DFT (r2SCAN) run on NaTm(SeO4)2 [P-1] finished: K/μ = 2.07, longitudinal wave speed cL = 4.79 km/s, transverse sound velocity = 2.60 km/s, mean acoustic wave velocity = 2.90 km/s, TD = 367 K, minimal lattice thermal conductivity (k_min) = 1.0 W/m·K